DFT results

Crystal; Symmetry; Theory; Result
Ni5Pt2Cu; I4/mmm; DFT-r2SCAN; "Ni 3d electron count per atom (filled states) 8.8; occupied Ni 3d band center relative to the Fermi level -2.01 eV; Pt 5d electron count per atom (filled states) 9.0; occupied Pt 5d band center relative to the Fermi level -3.85 eV; Cu 3d electron count per atom (filled states) 9.7; occupied Cu 3d band center relative to the Fermi level -2.98 eV"
La6Mg23Sb; Fm-3m, #225; DFT-r2SCAN; "La 5d electron count per atom (filled states) 2.9; occupied La 5d band center relative to the Fermi level -1.31 eV; La 4f electron count per atom (filled states) 0.1; occupied La 4f band center relative to the Fermi level -0.97 eV; Sb 5s electron count per atom (filled states) 1.5; occupied Sb 5s band center relative to the Fermi level -9.05 eV"
Ba2Co(AsO4)2; P-1; DFT-HSE06; size of the largest magnetic moment inside any cobalt atomic sphere 2.61 Bohr magnetons
ScHfB4; Immm, #71; DFT-r2SCAN; "dimensionless electron–phonon coupling λel-ph 0.238; electron mean free path λ (300 K) 20.77 nm"